Computed values

Formula, Space group, Method, Absorption of a small sphere in water (400 to 700 nm) [μm²/μm³], Absorption of a small sphere in water (700 to 1350 nm) [μm²/μm³]
rhombohedral AgY4Zn3, R-3m, r2SCAN, 19, 8.4
cubic MgZr7, Fm-3m, r2SCAN, 16, 4.4